Compound; Space group; Theory; Unit-cell volume (hexagonal axes) [Å³]; Number of formula units Z; Volume per atom [Å³]
Ga3LuO6; R3; revPBE; 339.8; 3; 11.33